Ba4Bi2O (I4/mmm) by r²SCAN+rVV10 → unit-cell volume 516.0 Å³, number of formula units Z 2
NiBa2H4 (I4/mmm, No. 139) by r²SCAN → unit-cell volume 238.2 Å³, number of formula units Z 2
karelianite (V2O3) by r²SCAN+U → unit-cell volume (hexagonal axes) 304.8 Å³, number of atoms in the cell 30
BiInZr6 (Pm-3, No. 200) by r²SCAN → unit-cell volume (8 atoms) 182.6 Å³
CoNi (C2) by r²SCAN → unit-cell volume 127.1 Å³, number of formula units Z 6, volume per atom 10.59 Å³
WAl4 (I4/m) by MACE-MPA-0 (machine-learned potential) → unit-cell volume (Z = 2) 146.0 Å³
Al2ZnSe4 (P-42c, No. 112) by r²SCAN → unit-cell volume 396.9 Å³, number of formula units Z 2, volume per atom 28.35 Å³
Rb2NaTcO4 (I-4) by HSE06 → unit-cell volume 298.4 Å³, number of formula units Z 2
ZrNb3Mo2C3 (P3m1) by PBE → unit-cell volume 125.9 Å³, number of formula units Z 1
MnCoB2 (I-4m2) by PBE → unit-cell volume 128.6 Å³, number of formula units Z 4
HfLi2N2 (P-3m1, No. 164) by PBEsol → unit-cell volume (5 atoms) 48.73 Å³
Sc3GaN4 (C2/m) by PBEsol → unit-cell volume 172.2 Å³, number of formula units Z 2
CoI2 (P-3m1, No. 164) by rev-vdW-DF2 → unit-cell volume (Z = 1) 80.09 Å³, volume per atom 26.70 Å³
YSn2 (Cmcm) by r²SCAN → unit-cell volume 316.6 Å³, number of atoms in the cell 12
monoclinic CsH2PO4 (P2_1/m, No. 11) by HSEsol → unit-cell volume 228.8 Å³, number of formula units Z 2
GaMg (Pm-3m, No. 221) by WC → unit-cell volume (Z = 1) 38.26 Å³
CaZn2O3 (I-4m2) by r²SCAN → unit-cell volume 162.3 Å³, number of atoms in the cell 12
MoNbO4 (P2_1, No. 4) by r²SCAN+rVV10 → unit-cell volume (12 atoms) 136.1 Å³
AlNa2H5 (P4/mmm, No. 123) by LDA → unit-cell volume 91.58 Å³, number of atoms in the cell 8
Lu2Pt2O7 (Fd-3m) by r²SCANh → unit-cell volume (Z = 8) 1017 Å³
Cu2CdO4 (I41/a) by SevenNet-l3i5 (machine-learned potential) → unit-cell volume 314.1 Å³, number of formula units Z 4
Ga3Pt3BC (Amm2, No. 38) by PET-OMat-S (machine-learned potential) → unit-cell volume 250.2 Å³, number of atoms in the cell 16
Y8C6I9 (C2/m, No. 12) by r²SCAN+rVV10 → unit-cell volume 1221 Å³, number of atoms in the cell 46
PbHgTe2 (P3m1) by PBEsol → unit-cell volume (4 atoms) 159.2 Å³